Simulation summary

Ga3AlN4 in Cm, N on Al's site | r2SCAN with HSE06 band edges | ZPL energy for hole capture by the 0 charge state 2.01 eV | lattice relaxation energy for hole capture by the 0 charge state 0.53 eV | mean phonon energy Eph for capture of a hole by the 0 charge state 63 meV | classical activation energy for non-radiative capture of a hole by the defect with charge 0 1.03 eV | emission maximum assuming radiative hole capture by a center of charge 0 1.48 eV | luminescence band width at 300 K for capture of a hole by the defect with charge 0 0.47 eV
Ca6ON2F3 in C2/m | DFT-r2SCAN | number of electrons outside the atoms per formula unit 0.29
O12Rb2RuU3 in No. 166 | DFT-r2SCAN | energy above the convex hull 58 meV atom⁻¹ | crystal binding energy relative to isolated atoms 5.97 eV/atom | crystallographic density Dx 6.10 g/cm^3 | DFT+SOC formation energy -2.778 eV/atom
(100)-oriented BaGa2IrPt surface in No. 129, 4.4 Å slab | PET-OMat-S (machine-learned potential) | E_surf 0.8 J m-2
Sc5NbZn4 in P4/mmm | DFT-r2SCAN | real part of the dielectric constant at a wavelength of 633 nm 1.5 | optical dielectric constant (imaginary part, 633 nm) 16
P63/mmc NbSe2(0001) on R-3m LiRhO2(0001) | r2SCAN+rVV10 with HSE06 band edges (remark: this method failed a lab check: a barrier's change between two metals on one substrate) | Ec − EF at the interface 2.25 eV | EF − Ev at the interface 1.14 eV
IrAl3 in P63/mmc | DFT-r2SCAN | superconducting gap Δ 0.31 meV | superconducting gap spread 120 % | London penetration depth λL 73 nm | coherence length in the superconducting state 230 nm | electronic specific heat coefficient γ including electron-phonon enhancement 3.5 mJ/(K² mol of formula units) | DOS at EF summed over both spin channels 0.23 per eV per atom
BFe3O5 ludwigite in No. 55 | r2SCAN+U | VB1–VB2 splitting in the spin channel of the VBM 0.00 eV
In3Se in No. 166 | r2SCAN+rVV10 | crystallographic density Dx 6.73 g/cm^3 | formation energy with respect to competing phases 50 meV atom⁻¹ | crystal binding energy relative to isolated atoms 2.94 eV/atom | DOS(EF) 0.35 per eV per atom
amorphous As49Te30Se21 | r2SCAN+rVV10 (remark: a learned potential made the glass; its conductivities tend to be high) | Cahill-Pohl lower limit to the thermal conductivity at 300 K 0.26 W/(m K) | high-temperature k_min from the Cahill model 0.26 W/(m K) | longitudinal speed of sound 2.22 km s⁻¹ | transverse sound velocity vt 1.19 km s⁻¹
AsRb in No. 19 | r2SCAN and r2SCAN+rVV10 (remark: signs depend on the cell's orientation) | ionic contribution to the Pockels coefficient r41 0.39 pm/V | ionic contribution to the Pockels coefficient r52 0.61 pm/V | ionic contribution to the Pockels coefficient r63 -0.20 pm/V
CuRuZn2 in No. 123 | DFT-r2SCAN | E_form -0.1 eV/atom